Computed values

Task: estimate the DFT-PBEsol result for the (001) surface of Cu2InSn (Pmmn) (14.3 Å film).
Answer: density of states within about 0.2 eV of the Fermi level 0.380 states/eV per atom

Task: estimate the r2SCAN-L result for white tin (Sn).
Answer: density of states within about 0.2 eV of the Fermi level 0.485 states/eV per atom and mean Fermi velocity 12.20 10⁵ m/s

Task: estimate the DFT-PBEsol result for Y2Sn3Si2 (C2/m).
Answer: density of states within about 0.2 eV of the Fermi level 0.464 states/eV per atom, shear modulus (Hill average) 26.00 GPa, Young's modulus (Hill average) 69.22 GPa, Poisson's ratio (Hill average) 0.331, longitudinal speed of sound in a polycrystal 4.089 km/s and transverse speed of sound in a polycrystal 2.054 km/s

Q: What does DFT-HSE06 give for MgCuAl (I4mm, No. 107) (remark: doubtful: the k-mesh, or the interpolation on it, may be too coarse)?
A: The density of states within about 0.2 eV of the Fermi level is 0.262 states/eV per atom and the mean Fermi velocity is 11.28 10⁵ m/s.

Task: estimate the WC result for Au3InBi (P3m1) (+3% biaxial strain in the (0001) plane, other dimensions held).
Answer: density of states within about 0.2 eV of the Fermi level 0.382 states/eV per atom and mean in-plane stress, positive in tension 5.145 GPa

Q: What does MVS give for ordered CaMgAu₂Al₀.₅Ga₀.₅ (C222, No. 21) (remark: doubtful)?
A: The density of states within about 0.2 eV of the Fermi level is 0.430 states/eV per atom.

Q: What does DFT-HSE06 give for CoPd₂AuIn₂ (P4̄m2, No. 115)?
A: The density of states within about 0.2 eV of the Fermi level is 0.265 states/eV per atom, the spin polarisation near the Fermi level is -0.34 % and the largest spin moment on one atom is 2.056 μB.

Task: estimate the optB86b-vdW+SOC result for Ba2PtCuSb2 (P-6m2).
Answer: density of states within about 0.2 eV of the Fermi level 0.457 states/eV per atom